At the r2SCAN+rVV10 level, Pb<sub>3</sub>CaTe<sub>4</sub> (No. 65) shows a unit-cell volume of 540.6 Å³ and a number of formula units Z of 2.